DFT results

TaPt3 (space group Pmmn, no. 59)
functional: r2SCAN meta-GGA
remark: metallic, and in good metals electrons carry most of the heat
electronic thermal conductivity by Wiedemann Franz at 300 K: 22 W/(m K)
bulk over shear modulus: 2.94
longitudinal sound speed: 4.50 km/s
transverse sound speed: 2.18 km/s
mean sound speed: 2.45 km/s
Debye temperature: 292 K
minimum lattice thermal conductivity: 0.79 W/(m K)

Mn3B4 (space group Immm, no. 71), at a temperature of 300 K
functional: r2SCAN meta-GGA
remark: metallic, and in good metals electrons carry most of the heat; the lattice part leaves out scattering by electrons, so may be too high
electronic thermal conductivity by Wiedemann Franz at 300 K (PBEsol): 22 W/(m K)
lattice thermal conductivity (a): 72 W/(m K)
lattice thermal conductivity (b): 57 W/(m K)
lattice thermal conductivity (c): 51 W/(m K)
measured: thermal conductivity 8.6 W/(m K), thermal conductivity 8.58 W/(m K)